compound; space group; functional; result
Ca2CoRhO6; P-1; hybrid DFT (HSE06); "sizes of the largest moments within atomic spheres (Co) 3.02 μB; sizes of the largest moments within atomic spheres (Rh) 1.02 μB; sizes of the largest moments within atomic spheres (O) 0.25 μB"
RbTlBiBr6; P312; hybrid DFT (HSE06); sizes of the largest moments within atomic spheres (Tl) 0.29 μB
Cs2TaBr4F2; C2/m; hybrid DFT (HSE06); sizes of the largest moments within atomic spheres (Ta) 0.34 μB
Cd1 Mn2 O6 Ti1; R3; hybrid DFT (HSE06); sizes of the largest moments within atomic spheres (Mn) 4.13 μB